the Pd-Cu-Ga compound Pd2CuGa (I4/mmm) was studied in a learned potential, harmonic, on a structure that the potential relaxed and DFT didn't, where its MLIP ratio of the top to the bottom of the first phonon gap (1 if gapless) equals 1, its zero-point energy from a machine-learned potential equals 28.6 meV per atom and its MLIP vibrational entropy S_vib at 298 K equals 139.2 J/(mol K).